Calculations on MoRuV2 (space group Fm-3m) (cell parameters taken from Nb2MoRu) with rSCAN yield a calculated band-gap energy of 0.00 eV.
Calculations on CsCl-type AlRe with DFT (PBEsol) yield an atomic volume of 14.0 Å3/atom.